We ran r2SCAN+DMFT at 600 K with a fixed double counting on Y2NbPd9 (P4/mmm) and found that its magnetic-ion contribution to the states at the poorer edge of the DMFT gap (0 if there is no gap or a wide band sets it) is 0.00 %.